DFT results

Compound & Space group & System & Method & Remark & Result \\
\hline
tetragonal YIn$_{2}$F$_{4}$ & No. 139 & - & r2SCAN & - & EFG tensor eigenvalue V$_{zz}$ for Y 0.23 ×10²¹ V/m²; η$_{Q}$(Y) 0.00; EFG tensor eigenvalue V$_{zz}$ for In 10.9 ×10²¹ V/m²; η$_{Q}$(In) 0.00; magnitude of C$_{Q}$(In) 204 MHz; frequency of the uppermost In NQR line 34.0 MHz \\
rhombohedral ZnSc$_{4}$As$_{4}$S & No. 160 & - & r2SCAN & - & lattice constant a 4.205 Å; lattice parameter c 52.38 Å; D$_{calc}$ 3.583 g/cm^3; average nearest-neighbor distance 2.542 Å; shortest As nearest-neighbour distance 2.398 Å; maximum first-shell bond length around arsenic 2.658 Å \\
rhombohedral Rb$_{7}$N$_{12}$Se & No. 148 & - & r2SCAN & - & ρ × λ (worst axis) 107 ×10⁻¹⁶ Ω m²; degree of spin polarization of the current 100 % \\
monoclinic Sc$_{2}$Ag$_{8}$Zn & No. 12 & - & r2SCAN & - & absorption cross section per unit volume of a small sphere in water from 400 to 700 nm 19 μm²/μm³; absorption cross section per unit volume of a small sphere in water from 700 to 1350 nm 6.2 μm²/μm³ \\
monoclinic C$_{13}$H$_{14}$N$_{2}$O$_{4}$ & No. 4 & - & r2SCAN+rVV10 & - & ΔE$_{hull}$ 193 meV per atom; cohesive energy 4.95 eV per atom; D$_{calc}$ 1.53 g/cm^3 \\
triclinic C$_{18}$H$_{16}$CuNa$_{2}$O$_{16}$ & No. 2 & - & r2SCAN+rVV10 & - & mean Bader effective charge Q$_{B}$ of Na 0.90 e; mean Bader effective charge Q$_{B}$ of Cu 1.21 e; mean Bader effective charge Q$_{B}$ of H 0.43 e; mean Bader effective charge Q$_{B}$ of C 0.56 e; mean Bader effective charge Q$_{B}$ of O -1.25 e \\
CuC12N4H8Br2 & P-1 & - & HSE06 & - & maximum magnitude of the atomic-sphere moment μ(Cu) 0.65 Bohr magnetons \\
tetragonal ScMg$_{2}$ & No. 139 & - & r2SCAN & - & bare plasma frequency ω$_{pl}$ 4.86 eV; square root of the mean-square Fermi velocity 5.43 ×10⁵ m/s; figure of merit ρ$_{0λ}$ 11.9 ×10⁻¹⁶ Ω m²; lowest plasma frequency ω$_{p}$ 4.20 eV; largest intraband plasma frequency 5.15 eV; ρλ along the most favorable axis 11.0 ×10⁻¹⁶ Ω m² \\
monoclinic Ca$_{2}$TaVO$_{6}$ & No. 14 & - & r2SCAN+U & - & asymptotic Curie temperature -14 K \\
monoclinic La$_{2}$Ti$_{3}$O$_{9}$(11$\bar{1}$) surface & No. 12 & top layer a half-occupied layer of O, then LaTi$_{2}$O$_{2}$, 4 O and La$_{2}$Ti$_{2}$O$_{2}$, from the bulk band edges & r2SCAN & - & surface ionization energy 6.88 eV \\
CuAg7 & R-3m & - & r2SCAN & - & ε$_{1}$ at 633 nm -16; ε″(633 nm) 1.6 \\
akimotoite (MgSiO3) & R-3 & interstitial O & HSE06 & further charges may be stable & (0/+) thermodynamic transition level above the valence band edge 1.29 eV; (0/+) thermodynamic transition level below the conduction band edge 6.85 eV; (2−/0) thermodynamic transition level above the valence band edge 4.86 eV; (2−/0) thermodynamic transition level below the conduction band edge 3.27 eV \\
tetragonal Ba$_{2}$PdPt$_{4}$Sn$_{3}$ & No. 115 & - & r2SCAN & - & imaginary part of the interband dielectric function at 0.5 eV 73; imaginary part of the interband dielectric function at 0.75 eV 33; imaginary part of the interband dielectric function at 1 eV 29; imaginary part of the interband dielectric function at 1.25 eV 20; imaginary part of the interband dielectric function at 1.5 eV 14; imaginary part of the interband dielectric function at 2 eV 15 \\
monoclinic La$_{2}$Y$_{3}$N$_{4}$ & No. 12 & - & r2SCAN & - & La 5d orbital occupancy per atom 1.8; centroid of the occupied La 5d PDOS (E$_{F}$ = 0) -2.41 eV; La 4f orbital occupancy per atom 0.2; centroid of the occupied La 4f PDOS (E$_{F}$ = 0) -2.28 eV; Y 4d orbital occupancy per atom 1.5; centroid of the occupied Y 4d PDOS (E$_{F}$ = 0) -2.95 eV \\
cubic Ti$_{8}$CO & No. 225 & - & HSE06 & - & longitudinal wave speed c$_{L}$ in a polycrystal 7.777 km s⁻¹; transverse elastic wave velocity in the polycrystal 4.356 km s⁻¹; elastic-constant Debye temperature T$_{D}$ 592.3 K \\
Ag4LiI5 & R-3m & - & PBEsol & - & incompressibility 39 GPa \\
orthorhombic DyFeO$_{3}$(001) surface & No. 62 & top layer O, then 2 O and Dy & r2SCAN+U & 4f moments left out & on-site magnetic moment μ of the outermost Fe atoms 3.78 Bohr magnetons \\
BiMn2O6 & P-31m & - & HSE06 & - & maximum magnitude of the atomic-sphere moment μ(Mn) 2.58 Bohr magnetons \\
hexagonal Li$_{2}$TaNbO$_{4}$ & No. 187 & - & r2SCAN & - & electron effective mass in the ab plane 2.1 m_0 \\
orthorhombic YCu$_{2}$ & No. 74 & - & r2SCAN & - & root mean square electron velocity on the Fermi surface 0.45 ×10⁶ m/s; ω$_{log}$ 10 meV; Allen–Dynes root-mean-square phonon frequency ω$_{2}$ 13 meV; EPC constant λ × second moment of the phonon energy ⟨ω²⟩ 88 meV²; phonon energy at which the cumulative electron-phonon coupling λ(ω) reaches half its total 11 meV; energy of the highest-frequency phonon mode 26 meV \\
rhombohedral Ta$_{3}$Fe$_{8}$Pt & No. 160 & - & r2SCAN + spin-orbit coupling & - & spin magnetisation 1.22 T \\
monoclinic Na$_{2}$PaTiS$_{4}$ & No. 10 & - & r2SCAN & - & mean Bader effective charge Q$_{B}$ of Na 0.86 e; mean Bader effective charge Q$_{B}$ of Pa 2.12 e; mean Bader effective charge Q$_{B}$ of Ti 1.54 e; mean Bader effective charge Q$_{B}$ of S -1.34 e \\
orthorhombic Rh$_{3}$GeBi$_{2}$ & No. 36 & - & r2SCAN & - & magnitude of C$_{Q}$(Bi) 466 MHz; frequency of the uppermost Bi NQR line 75.0 MHz \\
triclinic Li$_{2}$PbCeCl$_{8}$ & No. 2 & - & r2SCAN + spin-orbit coupling & - & spin-splitting energy ΔE (VB) 0.00 meV; valence-band linear Rashba/Dresselhaus spin-splitting coefficient 0.00 eV Å; conduction-band spin splitting 0.00 meV; spin-splitting coefficient α$_{CB}$ 0.00 eV Å \\
Ba3VNbO8 & R-3m & random alloy & HSE06 & - & theoretical E$_{g}$ (with SOC) 5.52 eV \\
monoclinic BaSrGaGeN & No. 11 & - & r2SCAN+rVV10 & may be too low, without LO-TO splitting & max. phonon frequency 625 cm⁻¹ \\
orthorhombic Ta$_{2}$Ru$_{5}$P & No. 55 & - & r2SCAN & - & average interband ε₂ between 800 and 2500 nm 36 \\
monoclinic GaAsO$_{4}$ & No. 14 & constrained to the ScAsO$_{4}$ lattice & r2SCAN & - & average nearest-neighbor distance 1.892 Å; average Ga-site bond length (6 nearest neighbors) 2.048 Å \\
tetragonal Cu$_{2}$HgSiSe$_{4}$ & No. 121 & 300 K & r2SCAN & - & force from third-order IFCs as % of that from second-order IFCs at classical thermal displacements 22; percentage contribution of four-phonon processes to the scattering of heat-carrying phonons 26; 100 × κ$_{C}$/(κ$_{P}$ + κ$_{C}$) 7 \\
cubic ZrW$_{7}$ & No. 229 & - & the Boltzmann equation for a metal (on r2SCAN's electron-phonon coupling, with PBEsol's spin-orbit correction) & - & electron mean free path λ at 300 K (r2SCAN, with any SOC correction) 21.9 nm; resistivity due to electron-phonon scattering at 300 K 5.69 micro-ohm cm; r2SCAN resistivity of a square wire of width 8 nm at 300 K, including any spin-orbit correction 23.4 micro-ohm cm; Drude relaxation time at 300 K (r2SCAN, with any spin-orbit correction) 22.7 fs; maximum-to-minimum directional resistivity ratio from r2SCAN with any spin-orbit coupling correction 1.00; lowest principal value of ρ$_{e}$-ph at 300 K from r2SCAN with any correction for spin-orbit interaction 5.69 micro-ohm cm \\
hexagonal Nd$_{3}$CuSiS$_{7}$ & No. 173 & - & r2SCAN & signs depend on the cell's orientation & EO coefficient r33 -1.17 pm/V; EO coefficient r13 0.26 pm/V; EO coefficient r51 -0.04 pm/V; EO coefficient r41 0.03 pm/V \\
cubic YScRuPt & No. 216 & - & r2SCAN & - & imaginary part of the interband dielectric function at 3 eV 10; imaginary part of the interband dielectric function at 5 eV 8.6 \\